HSE06+BSE run on cubic AlO4V (F-43m) finished: E_b (lowest direct exciton) = 2.836 eV, photon energy of the first optically allowed exciton resonance = 2.784 eV
G0W0+BSE run on LaAlF6 (Fm-3m) (remark: doubtful) finished: E_b (lowest direct exciton) = 3.065 eV, photon energy of the first optically allowed exciton resonance = 8.595 eV, refractive index at 589 nm including excitonic effects = 1.346
HSE06+BSE run on rhombohedral Bi2Ga2O7Sr (R32) finished: E_b (lowest direct exciton) = 0.736 eV, photon energy of the first optically allowed exciton resonance = 3.763 eV, refractive index at 589 nm including excitonic effects = 2.107
HSE06+BSE run on tetragonal BaF8PbRa2 (P4/mmm) finished: E_b (lowest direct exciton) = 1.474 eV, photon energy of the first optically allowed exciton resonance = 5.493 eV, refractive index at 589 nm including excitonic effects = 1.731
G0W0+BSE run on orthorhombic Ag2CsF3 (Immm) finished: E_b (lowest direct exciton) = 0.947 eV, photon energy of the first optically allowed exciton resonance = 2.890 eV, refractive index at 589 nm including excitonic effects = 1.788
HSE06+BSE run on trigonal O6SrTeZr (P312), at 3 GPa finished: E_b (lowest direct exciton) = 0.708 eV, R at 589 nm = 10.97 %, index of refraction at 589 nm = 1.991
G0W0+BSE run on trigonal AgCl6CsSn (P312), +4.5% shear strain between [11-20] and [1-100] finished: E_b (lowest direct exciton) = 1.524 eV, refractive index at 589 nm including excitonic effects = 1.664
HSE06+BSE run on ferroelectric orthorhombic HfO2, +1.12% shear strain between [010] and [001] finished: E_b (lowest direct exciton) = 0.600 eV, photon energy of the first optically allowed exciton resonance = 5.750 eV, refractive index at 589 nm including excitonic effects = 2.246; vs experimental value: unstrained HfO2 (phase not stated): refractive index 1.95 (infrared)
HSE06+BSE run on monoclinic CaCdNb4O12 (C2/m), -1.5% uniaxial strain along [010] finished: E_b (lowest direct exciton) = 0.525 eV, photon energy of the first optically allowed exciton resonance = 4.398 eV, refractive index at 589 nm including excitonic effects = 2.308
G0W0+BSE run on AlNbO4 (P2/c), +2% biaxial strain in the (100) plane finished: E_b (lowest direct exciton) = 0.667 eV, photon energy of the first optically allowed exciton resonance = 4.346 eV, refractive index at 589 nm including excitonic effects = 2.285
G0W0+BSE run on rhombohedral NaO3Ta (R3c) finished: E_b (lowest direct exciton) = 0.479 eV, refractive index at 589 nm including excitonic effects = 2.290
HSE06+BSE run on CF4 phase II, at 0.5 GPa finished: E_b (lowest direct exciton) = 3.378 eV, photon energy of the first optically allowed exciton resonance = 9.713 eV, refractive index at 589 nm including excitonic effects = 1.355
HSE06+BSE run on monoclinic AlO3Sc (P2_1/m), +3% biaxial strain in the (100) plane finished: E_b (lowest direct exciton) = 1.375 eV, photon energy of the first optically allowed exciton resonance = 5.308 eV, refractive index at 589 nm including excitonic effects = 1.945
HSE06+BSE run on M'-O4TaY (P2/c), +2% biaxial strain in the (100) plane finished: E_b (lowest direct exciton) = 1.080 eV, refractive index at 589 nm including excitonic effects = 2.177
HSE06+BSE run on tetragonal C5H12O4 (I-4), at 8 GPa finished: E_b (lowest direct exciton) = 1.097 eV, photon energy of the first optically allowed exciton resonance = 6.214 eV, refractive index at 589 nm including excitonic effects = 1.718
HSE06+BSE run on cubic Ba2GaNbO6 (Fm-3m) finished: E_b (lowest direct exciton) = 0.827 eV, refractive index at 589 nm including excitonic effects = 2.270
HSE06+BSE run on tetragonal B2O7Pb2Si (P-42_1m) finished: E_b (lowest direct exciton) = 0.600 eV, refractive index at 589 nm including excitonic effects = 2.250
HSE06+BSE run on rhombohedral CaLa2O6Si (R-3) (remark: doubtful) finished: E_b (lowest direct exciton) = 0.682 eV, photon energy of the first optically allowed exciton resonance = 5.562 eV, refractive index at 589 nm including excitonic effects = 2.105
HSE06+BSE run on BaTiF6 (Fm-3m) finished: E_b (lowest direct exciton) = 3.965 eV, photon energy of the first optically allowed exciton resonance = 4.382 eV, refractive index at 589 nm including excitonic effects = 1.516
HSE06+BSE run on monoclinic H3LiO2 (C2/m), -1.5% biaxial strain in the (001) plane finished: E_b (lowest direct exciton) = 1.288 eV, photon energy of the first optically allowed exciton resonance = 5.827 eV, refractive index at 589 nm including excitonic effects = 1.581; vs experimental value: unstrained H3LiO2 (monoclinic, C2/m): refractive index 1.46 (at 589 nm, least principal value, 298 K)
HSE06+BSE run on trigonal CsF6LuZn (P312), on the lattice of CsScZnF6 (remark: doubtful) finished: E_b (lowest direct exciton) = 3.238 eV, photon energy of the first optically allowed exciton resonance = 4.911 eV, refractive index at 589 nm including excitonic effects = 1.525
HSE06+BSE run on Cs2SO3 (P-3m1) finished: E_b (lowest direct exciton) = 1.396 eV, photon energy of the first optically allowed exciton resonance = 4.189 eV, refractive index at 589 nm including excitonic effects = 1.761
HSE06+BSE run on C7H8S (P21), +3.6% biaxial strain in the (010) plane, other dimensions held finished: E_b (lowest direct exciton) = 1.487 eV, refractive index at 589 nm including excitonic effects = 1.827
HSE06+BSE run on NaBrF2 (R-3m), -3.6% biaxial strain in the (0001) plane, other dimensions held finished: E_b (lowest direct exciton) = 2.373 eV
HSE06+BSE run on cubic F6K2MgZn (Fm-3m) finished: E_b (lowest direct exciton) = 2.293 eV, refractive index at 589 nm including excitonic effects = 1.505
HSE06+BSE run on rhombohedral F6InSb (R-3) finished: E_b (lowest direct exciton) = 0.870 eV, photon energy of the first optically allowed exciton resonance = 3.810 eV, refractive index at 589 nm including excitonic effects = 1.892
HSE06+BSE run on CsYbF3 (Pm-3m) finished: E_b (lowest direct exciton) = 1.077 eV, photon energy of the first optically allowed exciton resonance = 8.396 eV, optical absorption threshold at 10 per micron = 8.159 eV, R at 589 nm = 5.772 %, index of refraction at 589 nm = 1.633, index of refraction at 193 nm = 1.856
G0W0+BSE run on monoclinic La2NbO8Ta (C2) (remark: doubtful) finished: E_b (lowest direct exciton) = 1.045 eV, photon energy of the first optically allowed exciton resonance = 5.598 eV, refractive index at 589 nm including excitonic effects = 2.132
HSE06+BSE run on rhombohedral CdH12O9Te (R3), at 3 GPa finished: E_b (lowest direct exciton) = 1.825 eV, photon energy of the first optically allowed exciton resonance = 4.160 eV, refractive index at 589 nm including excitonic effects = 1.728
HSE06+BSE run on monoclinic CN2Rb2 (C2/m) finished: E_b (lowest direct exciton) = 0.928 eV, refractive index at 589 nm including excitonic effects = 1.845
HSE06+BSE run on HfZrO4 (Pc), -1% biaxial strain in the (001) plane finished: E_b (lowest direct exciton) = 0.525 eV, refractive index at 589 nm including excitonic effects = 2.300
HSE06+BSE run on triclinic Ag2AsO6Ta (P-1) finished: E_b (lowest direct exciton) = 0.601 eV, refractive index at 589 nm including excitonic effects = 2.049